Computed values

FePdSb2Ti2 (I-42d) | r²SCAN | volume of the unit cell 437.0 Å³ | number of atoms in the cell 24
AlCaCu (P-62m) | GGA-PBEsol | volume of the conventional unit cell (9 atoms) 173.4 Å³
CaZrN2 (R-3m) | r²SCAN | unit cell volume (hexagonal axes, Z = 3) 160.0 Å³ | volume per atom 13.33 Å³
BaPt3Cu2 (P6/mmm) | TM | unit-cell volume 105.8 Å³ | number of formula units Z 1 | volume per atom 17.64 Å³
Li2PtSi (P63/mmc) | r²SCAN | unit-cell volume 121.9 Å³ | number of formula units Z 2
Br2CaEu3N2 (Cm) | r²SCAN | volume of the conventional unit cell (Z = 2) 352.6 Å³ | volume per atom 22.04 Å³
Cu3PTe4 (I-42m) | r²SCAN | conventional cell volume 409.4 Å³ | number of atoms in the cell 16
RhW4 (R-3m) | optB86b-vdW | volume of the unit cell (hexagonal axes) 233.3 Å³ | number of atoms in the cell 15
FeIr4Zn (P4/mmm) | MACE-MPA-0 (machine-learned potential) (remark: not the ground state) | volume of the unit cell 84.43 Å³ | number of formula units Z 1 | volume per atom 14.07 Å³
Ni3Ag6In2 (C2/m) | HSEsol | conventional cell volume 340.1 Å³ | number of formula units Z 2
Cd3Mg2O8Sn3 (C2) | SevenNet-0+D3(BJ) (machine-learned potential) (remark: doubtful: it relaxed to a cell whose proportions differ from the given one's by over 8%) | conventional cell volume (32 atoms) 486.7 Å³
NaClF (I4/mmm) | HSE | unit cell volume 213.8 Å³ | number of formula units Z 4 | volume per atom 17.82 Å³
AgCsTe (P63/mmc) | SevenNet-l3i5 (machine-learned potential) | volume of the unit cell (6 atoms) 232.0 Å³ | volume per atom 38.66 Å³
TbSn3Bi5 (P4/nmm) | r²SCAN+rVV10 | unit-cell volume 574.9 Å³ | number of atoms in the cell 18
BaCCd2Se (P3m1) | GGA-PBEsol | unit cell volume 115.7 Å³ | number of formula units Z 1
corundum-type O3Tl2 | r²SCAN | volume of the unit cell (hexagonal axes) 431.7 Å³ | number of formula units Z 6
Au (R-3m) | r²SCAN | volume of the conventional unit cell (hexagonal axes, 9 atoms) 158.1 Å³ | volume per atom 17.57 Å³
Nb5Sn2Ta (P-4m2) | GGA-PBEsol | unit cell volume 145.5 Å³ | number of formula units Z 1
Cl2Hg3O2 (P21/c) | r²SCAN | conventional cell volume 277.6 Å³ | number of formula units Z 2 | volume per atom 19.83 Å³
CoO3PScSr2 (P4/nmm) | r²SCAN | volume of the unit cell (16 atoms) 246.1 Å³
Ga7In12Mg (R-3) | r²SCAN | cell volume (hexagonal axes) 1409 Å³ | number of formula units Z 3
NaCuAl2O4 (P-6m2) | SevenNet-l3i5 (machine-learned potential) | conventional cell volume 86.48 Å³ | number of formula units Z 1 | volume per atom 10.81 Å³
ZrTiN2 (P4/mmm) | GGA-PBEsol | cell volume 43.09 Å³ | number of formula units Z 1
Sn2CSiO8 (Cmmm) | GGA-PBEsol | unit cell volume 263.3 Å³ | number of formula units Z 2
Cu2SSc2Se2Te (P1) | r²SCAN | cell volume 169.0 Å³ | number of atoms in the cell 8
O4Y2 (P-3m1) | r²SCAN+rVV10 | unit cell volume (Z = 1) 81.00 Å³
Fe3Ni2Pd2Pt2 (Cm) | SevenNet-0 (machine-learned potential) (remark: doubtful: it relaxed to a cell whose proportions differ from the given one's by over 8%) | unit cell volume 238.5 Å³ | number of atoms in the cell 18 | volume per atom 13.25 Å³
Ag2CdGeSSe3 (P1) | GGA-PBEsol | unit cell volume 397.1 Å³ | number of formula units Z 2 | volume per atom 24.82 Å³
Ag4O8Zr3 (R-3m) | GGA-PBE | unit cell volume (hexagonal axes) 707.9 Å³ | number of atoms in the cell 45
CuLi2S3SeV (Cm) | MACE-MPA-0 (machine-learned potential) | unit cell volume 405.8 Å³ | number of formula units Z 2
AlGaO3 (R-3c) | GGA-PBE | cell volume (hexagonal axes) 286.3 Å³ | number of formula units Z 6 | volume per atom 9.544 Å³
CsCdScO3 (Cmcm) | r²SCAN | unit cell volume 394.8 Å³ | number of formula units Z 4 | volume per atom 16.45 Å³